1. FePa4O10 (space group I4/m): DFT-r2SCAN cell volume V 386.7 Å³, number of atoms in the cell 30
2. LiBF4 (space group Cmcm): PBE0 unit-cell volume (24 atoms) 256.1 Å³
3. Ta2MnSi3 (space group P63/mmc): DFT-r2SCAN conventional cell volume (12 atoms) 158.9 Å³
4. GaB3N2As2 (space group R3m): GFN1-xTB (tight binding) unit-cell volume (hexagonal axes) 270.7 Å³, number of atoms in the cell 24
5. Ti3VNi2 (space group Pmma): DFT-r2SCAN conventional cell volume 168.7 Å³, number of formula units Z 2
6. TiSn3S8 (space group R-3m): PET-MAD-S 1.6 (machine-learned potential) conventional cell volume (hexagonal axes, Z = 3) 823.2 Å³
7. NiAs-type NbS (space group P63/mmc): BLYP unit cell volume (Z = 2) 66.59 Å³
8. CaSc2O4 (space group Fd-3m): DFT-PBEsol unit cell volume 734.1 Å³, number of formula units Z 8, volume per atom 13.11 Å³
9. Ir4P4Te3S (space group R3): r2SCAN0 unit cell volume (hexagonal axes, 36 atoms) 627.5 Å³, volume per atom 17.43 Å³
10. Sc2AgGa2 (space group P4/mbm): DFT-r2SCAN volume of the conventional unit cell 188.5 Å³, number of formula units Z 2, volume per atom 18.85 Å³
11. Mn3RhN antiperovskite: DFT-r2SCAN conventional cell volume (Z = 1) 60.55 Å³, volume per atom 12.11 Å³
12. AlBN2 (space group R3m): DFT (LDA) volume of the conventional unit cell (hexagonal axes) 96.06 Å³, number of formula units Z 3, volume per atom 8.005 Å³
13. AlBP2 (space group P-4m2): DFT-PBEsol conventional cell volume 62.71 Å³, number of formula units Z 1, volume per atom 15.68 Å³
14. In2AlSb3 (space group I-4m2): DFT-r2SCAN unit cell volume 398.4 Å³, number of atoms in the cell 12
15. MnFe7 (space group Fm-3m): r2SCAN+rVV10 unit cell volume 394.6 Å³, number of atoms in the cell 32, volume per atom 12.33 Å³
16. NbV3O10 (space group P-4m2): r2SCAN+rVV10 cell volume (Z = 1) 179.5 Å³
17. MgPtO3 (space group R3c): DFT-r2SCAN volume of the unit cell (hexagonal axes, Z = 6) 315.0 Å³
18. antifluorite Na2Se: DFT-r2SCAN unit cell volume (Z = 4) 314.3 Å³, volume per atom 26.19 Å³
19. ordered GeS0.5Se0.5 (space group Pmn21): DFT (LDA) unit cell volume 164.8 Å³, number of atoms in the cell 8
20. ordered Ba0.5Sr0.5Cd2N2 (space group C2/m): GAM cell volume V (20 atoms) 375.8 Å³
21. FeSi-type ZrSb: DFT-r2SCAN cell volume V (Z = 4) 182.6 Å³, volume per atom 22.83 Å³
22. BiIrSe3 (space group Pnma): r2SCAN+rVV10 conventional cell volume (20 atoms) 460.0 Å³, volume per atom 23.00 Å³
23. Ba7Hf(BO3)6 (space group R-3): DFT-r2SCAN volume of the unit cell (hexagonal axes, 96 atoms) 1447 Å³
24. W2Mo3 (space group R-3m): PET-OMAD-S (machine-learned potential) cell volume (hexagonal axes) 238.7 Å³, number of formula units Z 3
25. IrRuCu2Al4 (space group P3m1): PET-OMat-S (machine-learned potential) unit cell volume 117.8 Å³, number of formula units Z 1
26. KHF2 (space group I4/mcm): PET-OMAD-S (machine-learned potential) unit cell volume (Z = 4) 213.7 Å³, volume per atom 13.35 Å³
27. Ru2O3 (space group Immm): vdW-DF3-opt2 unit cell volume (Z = 2) 111.5 Å³
28. SrVNiAs2 (space group I-4m2): DFT-PBEsol cell volume V 189.0 Å³, number of formula units Z 2
29. InAlSb2 (space group P-4m2): DFT-PBEsol unit-cell volume (4 atoms) 127.3 Å³, volume per atom 31.84 Å³
30. Zr2PdCu2 (space group P4/mbm): DFT-r2SCAN unit cell volume (Z = 2) 167.1 Å³
31. Lu3Cu5In2O10 (space group C2/m): DFT-r2SCAN unit cell volume 571.6 Å³, number of formula units Z 2
32. Mg3ZnSn2O8 (space group P-3m1): DFT-PBEsol conventional cell volume 168.3 Å³, number of formula units Z 1